When Co4Be3P [P4/mmm] is calculated with r2SCAN, the cell volume V (8 atoms) is 69.84 Å³. We ran PBEsol on ScInAl2N4 [P4/mmm] and found that its cell volume V is 82.90 Å³ and its number of formula units Z is 1. When MnRh2O4 [Fd-3m] is calculated with r2SCAN+U, the unit-cell volume (Z = 8) is 643.4 Å³. We ran PET-OMat-S (machine-learned potential) on Ag2B2TeS2Se [C2] and found that its unit cell volume is 299.6 Å³, its number of formula units Z is 2 and its volume per atom is 18.72 Å³. When Ti4MoPd3 [P4/mmm] is calculated with PBEsol, the volume of the unit cell (Z = 1) is 122.2 Å³. We ran MACE-MPA-0 (machine-learned potential) on TmAl2 [Fd-3m] and found that its cell volume V (24 atoms) is 474.9 Å³ and its volume per atom is 19.79 Å³. We ran PBEsol on Al3W2Mo [P2/m] and found that its volume of the unit cell is 91.90 Å³ and its number of formula units Z is 1. When FeNi8Au2 [C2/m] is calculated with MACE-MPA-0 (machine-learned potential), the unit cell volume is 271.7 Å³ and the number of atoms in the cell is 22. We ran rMS-RPBEl on SnGe4Si [Imm2] and found that its conventional cell volume is 296.0 Å³ and its number of atoms in the cell is 12. We ran r2SCAN on Bi2P4O13 [C2/c] and found that its conventional cell volume is 1059 Å³ and its number of formula units Z is 4. When delafossite CuGaO2 is calculated with SevenNet-0 (machine-learned potential), the volume of the conventional unit cell (hexagonal axes) is 136.1 Å³ and the number of formula units Z is 3. When NbWTi2O8 [Cm] is calculated with LDA, the unit cell volume is 289.1 Å³ and the number of atoms in the cell is 24. We ran PET-OMAD-S (machine-learned potential) on ordered Hg0.5Mg0.5Se0.5Te0.5 [Pmm2] and found that its unit cell volume is 122.3 Å³ and its number of atoms in the cell is 4. When Ni9In2Sn [P4/mmm] is calculated with r2SCAN, the volume of the conventional unit cell (Z = 1) is 151.4 Å³ and the volume per atom is 12.62 Å³. When CdHgTe2 [I-42d] is calculated with MACE-MPA-0 (machine-learned potential), the unit cell volume is 590.1 Å³ and the number of formula units Z is 4. When Mg2InO2(BO3) [Pm] is calculated with r2SCAN, the unit cell volume is 187.0 Å³, the number of atoms in the cell is 18 and the volume per atom is 10.39 Å³.